First-principles data

With DFT-r2SCAN, we obtain for TiSe in P4/mmm an average linear CTE at 300 K of 17.73 ×10⁻⁶ K⁻¹, a Grüneisen γ(300 K) of 2.695, a Cp at 300 K of 50.28 J/(mol K) and an entropy at 298.15 K of 68.42 J/(mol K).
Calculations on zirconium palladium carbide (Zr2PdC) in Cmcm with DFT-r2SCAN yield an energy above the convex hull of 54 meV atom⁻¹, a cohesion energy of 6.58 eV per atom, a density of states at the Fermi level of 0.55 per eV per atom, a band-structure Sommerfeld coefficient γ_band of 5.20 mJ/(mol K²) and a mass density of 7.79 g cm⁻³.
With DFT-r2SCAN, we obtain for the Co-Ni-Zn compound CoNi4Zn in P4/mmm an energy above the convex hull of 38 meV atom⁻¹, a cohesion energy of 4.19 eV per atom, a density of states at the Fermi level of 0.77 per eV per atom, a band-structure Sommerfeld coefficient γ_band of 10.86 mJ/(mol K²) and a mass density of 9.14 g cm⁻³.
With DFT-r2SCAN, we obtain for zircon-type LuAsO4 a vibrational entropy S_vib at T = 50 K of 7.2 J/(mol K), a vibrational entropy S_vib at T = 100 K of 30.0 J/(mol K), a vibrational entropy S_vib at T = 200 K of 78.6 J/(mol K), a vibrational entropy S_vib at T = 298 K of 118.2 J/(mol K), a vibrational entropy S_vib at T = 600 K of 205.2 J/(mol K) and a vibrational entropy S_vib at T = 1000 K of 276.6 J/(mol K).